First-principles data

Ca2FePt3Si4 (P-4m2) | r²SCAN | field gradient Vzz (Ca): 1.00 ×10²¹ V/m² | field gradient's asymmetry (Ca): 0.01 | quadrupole coupling size (Ca): 0.988 MHz | highest NQR line (Ca): 0.212 MHz | field gradient's asymmetry (Fe): 0.00